formula, space group, case, method, remark, result
trigonal BaF₆TlV, P3m1, -, r²SCAN+U, -, electric field gradient V_zz at V 9.23 ×10²¹ V/m²; V-site field-gradient asymmetry parameter 0.00; V quadrupolar coupling constant C_Q (absolute value) 11.6 MHz; max. NQR freq. (V) 2.49 MHz
tetragonal Ga₂AsP(112) [zincblende (110)] covered by tetragonal CuBSe₂(101), -, -, r²SCAN+rVV10, -, separation work 0.98 J/m^2; shortest nearest-neighbour distance across the interface 2.17 Å; interface dipole Δ -0.10 eV
rhombohedral B₅CoTa₃, R32, "(011̄2) face, no spin", r²SCAN, -, surface energy 2.96 J/m^2
monoclinic AlFeNi₄, C2/m, "(100) face, 7.6 Å film", r²SCAN, doubtful: it includes the strain energy of another functional's geometry, surface energy 2.42 J/m^2
orthorhombic Am₃Si₄, Immm, -, r²SCAN, -, bare plasma frequency ω_pl 2.72 eV; root-mean-square Fermi velocity 3.25 ×10⁵ m/s; ρ_0λ product 22.8 ×10⁻¹⁶ Ω m²; minimum plasma energy ħω_p 1.89 eV; maximum plasma frequency 3.65 eV; product of bulk resistivity and mean free path (ρ_0λ) along the optimal axis 13.1 ×10⁻¹⁶ Ω m²
hexagonal Ba₄O₁₅PtSm₄Zn₃, P6₃mc, -, r²SCAN, 4f levels left out, ΔE_hull 0.0 meV per atom; calculated density 7.46 g cm⁻³; E_form (SOC) -2.728 eV/atom
monoclinic HKO, P2₁/c, "(100) face, outermost layer H, subsurface O", r²SCAN, -, surface energy 0.13 J/m^2
rhombohedral InO₆RhSr₃, R3̄c, Sn replacing In (Sn_In), r²SCAN with HSE06 band edges, -, "zero-phonon transition energy for hole capture by the q = 0 defect 2.29 eV; relaxation energy for hole capture in charge state 0 1.18 eV; mean phonon energy ħω for hole capture at q = 0 53 meV; HR factor S, lower limit (h⁺ capture, charge state 0) 22.2; classical barrier for nonradiative hole capture in charge state 0 0.26 eV; PL band maximum ħω_max for radiative capture of a VBM hole in charge state 0 1.10 eV"
cubic Br₈MgTl₆, Fm3̄m, -, r²SCAN+rVV10, -, mean net atomic charge of Tl from Bader analysis 0.68 e; mean net atomic charge of Mg from Bader analysis 1.72 e; mean net atomic charge of Br from Bader analysis -0.72 e
monoclinic AlAsIn₃P₂Sb, Cm, -, r²SCAN, -, CBM effective mass 0.08 m₀
tetragonal Pd₁₄ScZn, P4/mmm, -, r²SCAN, -, density of states N(E) averaged over approximately E_F ± 0.4 eV 1.015 states/eV per atom
orthorhombic CrCsCuF₆, Imma, -, r²SCAN+U shifted to the HSE06 gap, -, index of refraction for a-polarized light (589 nm) 1.55; refractive index along the b axis at 589 nm 1.50; refractive index at 589 nm for light polarized along c 1.52